DFT results

a dielectric-dependent hybrid with spin–orbit coupling run on β-Ga₁.₅In₀.₅O₃/β-In₀.₂₅Al₀.₇₅GaO₃ heterostructure (substrate: β-In₀.₂₅Ga₁.₇₅O₃(2̄01)) (remark: this method failed a lab check: barrier for holes) finished: valence band lineup (β-Ga1.5In0.5O3 measured from β-In0.25Al0.75GaO3) = 0.175 eV